First-principles data

Q: What does DFT-LDA give for hexagonal tungsten monohydride (WH) in No. 194?
A: The unit cell volume is 34.50 Å³ and the number of formula units Z is 2.

Task: estimate the PET-OMAD-S (machine-learned potential) result for trigonal GaAl5P6 in No. 156.
Answer: cell volume 244.9 Å³ and number of formula units Z 1

Q: What does r2SCAN meta-GGA give for orthorhombic La4BC5 in No. 65?
A: The unit cell volume (20 atoms) is 343.0 Å³ and the volume per atom is 17.15 Å³.

Q: What does r2SCAN meta-GGA give for orthorhombic TaNi2 in No. 65?
A: The unit cell volume is 154.0 Å³ and the number of atoms in the cell is 12.

Task: estimate the HSE06 hybrid DFT result for monoclinic AgMnAlTe3 in No. 8 (remark: not the ground state).
Answer: conventional cell volume (Z = 2) 378.0 Å³

Q: What does DFT (PBEsol) give for Zr3CN2 in C2/m?
A: The volume of the unit cell is 290.5 Å³, the number of formula units Z is 4 and the volume per atom is 12.11 Å³.

Task: estimate the r2SCAN+SOC result for LaLu2Ag in P4mm.
Answer: conventional cell volume 112.8 Å³ and number of atoms in the cell 4

Q: What does PET-OMAD-S (machine-learned potential) give for orthorhombic GeSi9 in No. 44?
A: The cell volume is 405.3 Å³ and the number of formula units Z is 2.

Q: What does r2SCAN+rVV10 give for orthorhombic Zn2GaSe2 in No. 25?
A: The conventional cell volume is 436.6 Å³ and the number of atoms in the cell is 20.

Task: estimate the DFT (PBEsol) result for orthorhombic Sc2InN3 in No. 71.
Answer: unit cell volume (12 atoms) 140.0 Å³

Task: estimate the r2SCAN meta-GGA result for cubic Ta6IrAu in No. 200.
Answer: volume of the conventional unit cell 138.3 Å³ and number of atoms in the cell 8

Task: estimate the BLYP result for Ir7In in Fm-3m.
Answer: cell volume V (Z = 4) 507.7 Å³

Task: estimate the r2SCAN meta-GGA result for monoclinic Fe6Co4NiPd in No. 12 (remark: doubtful: it relaxed to a cell whose proportions differ from the given one's by over 8%).
Answer: conventional cell volume 285.3 Å³ and number of atoms in the cell 24

Q: What does DFT (PBEsol) give for Pt5S5O3 in Cm?
A: The volume of the conventional unit cell (Z = 2) is 445.9 Å³.

Task: estimate the r2SCAN meta-GGA result for YZrSi2 in Pmmn.
Answer: volume of the conventional unit cell 156.8 Å³ and number of formula units Z 2

Task: estimate the MEAM (force field) result for monoclinic Mn3Fe9CoNi2 in No. 8.
Answer: volume of the conventional unit cell (30 atoms) 352.3 Å³

Task: estimate the r2SCAN meta-GGA result for orthorhombic GaAm3O6 in No. 36.
Answer: cell volume V 583.2 Å³ and number of formula units Z 4

Task: estimate the r2SCAN+rVV10 result for Ca7Ge2S6 in R-3m.
Answer: unit cell volume (hexagonal axes) 1037 Å³ and number of formula units Z 3

Task: estimate the r2SCAN meta-GGA result for body-centered orthorhombic beryllium hydride.
Answer: volume of the conventional unit cell (36 atoms) 281.2 Å³

Task: estimate the r2SCAN meta-GGA result for CeY2S3 in Immm.
Answer: cell volume (Z = 2) 265.6 Å³

Q: What does OFR2 give for tetragonal MgSc3Ru2 in No. 123?
A: The volume of the conventional unit cell is 111.5 Å³ and the number of formula units Z is 1.

Task: estimate the r2SCAN+rVV10 result for monoclinic LaY2IrI3 in No. 11.
Answer: volume of the unit cell (14 atoms) 459.6 Å³

Q: What does TM give for ScHfP2 in R-3m?
A: The conventional cell volume (hexagonal axes) is 214.2 Å³ and the number of atoms in the cell is 12.

Task: estimate the PET-OMAD-S (machine-learned potential) result for orthorhombic NbMoAgAl5 in No. 25.
Answer: volume of the unit cell (8 atoms) 123.7 Å³